DFT results

Q: What does HSE06 hybrid DFT give for In3CdNa3Br8 (space group R-3m)?
A: The calculated minimum direct energy gap is 3.43 eV and the calculated band gap with SOC is 2.85 eV.

Task: estimate the r2SCAN+rVV10 result for AuBa8N2 (space group C2/c).
Answer: cohesive energy 3.27 eV/atom, volumetric mass density 3.98 g/cm3 and ΔEf with SOC -0.433 eV/atom

Q: What does r2SCAN+rVV10 give for VLi2F6 (space group P2/m)?
A: The volume is 10.6 Å3/atom.

Task: estimate the rVV10 result for C3H5N9 (space group P-1) ((001)-plane biaxial strain: +1%).
Answer: strain-induced change in total energy 0.291 meV per atom and half-trace of the in-plane stress tensor (compression negative) 0.432 GPa

Task: estimate the r2SCAN meta-GGA result for Ti4YN6 (space group Cmcm).
Answer: yttrium 4d density of states at the Fermi energy per eV per yttrium atom 0.054, titanium 3d density of states at the Fermi energy per eV per titanium atom 0.35 and nitrogen 2p density of states at the Fermi energy per eV per nitrogen atom 0.046

Q: What does r2SCAN meta-GGA give for Co2FeTi (space group Fm-3m)?
A: The modulus of elasticity in shear is 104 GPa and the Young's modulus of elasticity is 262 GPa.

Q: What does r2SCAN+rVV10 give for VBSe3 (space group R-3)?
A: The average vibrational frequency of the vanadium atoms is 193 cm⁻¹, the average vibrational frequency of the boron atoms is 563 cm⁻¹ and the average vibrational frequency of the selenium atoms is 158 cm⁻¹.

Task: estimate the r2SCAN + spin-orbit coupling result for RbH3Te (space group Pnnm).
Answer: spin-orbit-induced spin splitting in the valence band 0.00 meV, valence-band linear Rashba/Dresselhaus spin-splitting coefficient 0.00 eV Å, energy separation of the spin-split conduction bands 0.00 meV and spin-splitting parameter α of the conduction band 0.00 eV Å

Task: estimate the r2SCAN meta-GGA result for RhMn3Ti4 (space group Pmmm).
Answer: interband imaginary permittivity ε″ at 0.5 eV 56, interband imaginary permittivity ε″ at 0.75 eV 42, interband imaginary permittivity ε″ at 1 eV 37, interband imaginary permittivity ε″ at 1.25 eV 37, interband imaginary permittivity ε″ at 1.5 eV 30 and interband imaginary permittivity ε″ at 2 eV 21

Q: What does HSE06 hybrid DFT give for a (010) slab of CdSO4 (cadmium sulphate) (space group Cmcm) (terminated by 2 O over S, from the bulk band edges)?
A: The surface ionization energy is 9.48 eV.

Task: estimate the r2SCAN+rVV10 result for Sc3Se4 (space group R-3m).
Answer: bulk resistivity times mean free path along the axis where the product is largest 427 ×10⁻¹⁶ Ω m²

Task: estimate the r2SCAN with HSE06 band edges result for a vacancy on the O sublattice in ScGeSbO6 (space group P42nm) (Wyckoff 4c, x = 0.21, y = 0.21, z = 0.83) (remark: further charges may be stable).
Answer: (2+/+) thermodynamic transition level above the valence band edge 1.99 eV, (2+/+) thermodynamic transition level below the conduction band edge 1.80 eV, (+/0) thermodynamic transition level above the valence band edge 2.04 eV and (+/0) thermodynamic transition level below the conduction band edge 1.75 eV